When YScAg3 (Cmcm) is calculated with PET-MAD-S 1.6 (machine-learned potential), the conventional cell volume (Z = 4) is 417.3 Å³.

When Zr₂PdBi₃ (P-4m2) is calculated with GGA-PBEsol, the unit cell volume (6 atoms) is 141.0 Å³.

We ran vdW-DF3-opt2 on MgTaPt₂ (Fm-3m) and found that its conventional cell volume (Z = 4) is 261.5 Å³ and its volume per atom is 16.35 Å³.

We ran GGA-PBEsol on CuH₂OCl (Cmcm) and found that its volume of the unit cell is 459.4 Å³ and its number of formula units Z is 8.

When chalcopyrite BeSnP₂ is calculated with r2SCAN+rVV10, the unit-cell volume is 315.8 Å³ and the number of atoms in the cell is 16.

When Mg2O(CN2) (C2/m) is calculated with r2SCAN+rVV10, the unit cell volume is 240.5 Å³ and the number of atoms in the cell is 24.

We ran LDA on FeAu₂Ga (Fm-3m) (remark: not the ground state) and found that its conventional cell volume (Z = 4) is 239.3 Å³ and its volume per atom is 14.95 Å³.

When ZrGeSi₂O₈ (P2/m) is calculated with GGA-PBE, the unit cell volume (12 atoms) is 116.2 Å³ and the volume per atom is 9.679 Å³.

When SrMg₂InZn (I4mm) is calculated with r²SCAN, the unit-cell volume is 260.2 Å³ and the number of formula units Z is 2.

When Ni₄SiB (Pnma) is calculated with r²SCAN, the conventional cell volume is 232.8 Å³ and the number of atoms in the cell is 24.

When CuGa₂PSeS (C222₁) is calculated with PET-OMAD-S (machine-learned potential), the volume of the conventional unit cell is 477.4 Å³ and the number of formula units Z is 4.

When SiIn (Fm-3m) is calculated with GGA-PBE, the conventional cell volume (8 atoms) is 179.4 Å³ and the volume per atom is 22.43 Å³.

When Sc3TiNi2 (P4/mmm) is calculated with HSE, the unit cell volume (Z = 1) is 103.9 Å³ and the volume per atom is 17.31 Å³.

We ran r2SCAN+rVV10 on Si₂O₃F₂ (P2₁3) and found that its unit cell volume is 345.8 Å³ and its number of atoms in the cell is 28.

We ran rev-vdW-DF2 on alpha-SnSe (Pnma) and found that its unit cell volume is 218.8 Å³ and its number of atoms in the cell is 8.

We ran HSE on cobalt disilicide (I4/mcm) and found that its cell volume is 140.2 Å³ and its number of atoms in the cell is 12.

We ran r²SCAN on Ni₁₂Si (Im-3) and found that its unit-cell volume is 280.5 Å³ and its number of formula units Z is 2.

We ran r²SCAN on LiNiAl₂ (Fm-3m) and found that its volume of the unit cell (Z = 4) is 198.9 Å³ and its volume per atom is 12.43 Å³.

When ordered HfS₀.₅Te₁.₅ (C2/m) is calculated with r2SCAN+D3(BJ), the volume of the unit cell is 727.4 Å³ and the number of atoms in the cell is 24.

When MnVS₄ (P-6m2) is calculated with PBE+D3(BJ), the cell volume V is 95.25 Å³ and the number of formula units Z is 1.

We ran SevenNet-0 (machine-learned potential) on NaScS₂O₈ (P-3m1) and found that its unit cell volume is 167.6 Å³, its number of atoms in the cell is 12 and its volume per atom is 13.96 Å³.

When TmNiSb (F-43m) is calculated with r²SCAN, the conventional cell volume is 243.6 Å³ and the number of atoms in the cell is 12.

When GaAlBSb₃ (Cm) is calculated with SevenNet-0 (machine-learned potential), the unit cell volume (12 atoms) is 302.4 Å³.

We ran PBEsol+D3(BJ) on BiSbSeTe₂ (Cm) and found that its volume of the unit cell (Z = 2) is 290.8 Å³.

When Fe₃GeO₆ (Ima2) is calculated with r2SCAN+U, the volume of the unit cell (Z = 8) is 868.0 Å³.

When SrIn₂RuO₆ (P2₁/c) is calculated with r²SCAN, the unit cell volume is 1004 Å³, the number of atoms in the cell is 80 and the volume per atom is 12.55 Å³.

When lanthanum (Im-3m) is calculated with GGA-PBE, the unit cell volume (2 atoms) is 75.43 Å³.

When Rb₄RaCl₆ (Cmcm) is calculated with r2SCAN+rVV10, the cell volume is 1537 Å³ and the number of atoms in the cell is 44.

When LiAlB₈ (Pmn2₁) is calculated with r²SCAN, the volume of the conventional unit cell is 168.0 Å³ and the number of formula units Z is 2.

We ran rVV10 on BiSeI (P63mc) and found that its unit-cell volume (6 atoms) is 212.5 Å³.

We ran optB88-vdW on BiSeS (C2/m) and found that its cell volume (24 atoms) is 631.4 Å³ and its volume per atom is 26.31 Å³.

When Sn₄Se₃S (Cm) is calculated with r2SCAN+rVV10, the cell volume is 421.9 Å³ and the number of formula units Z is 2.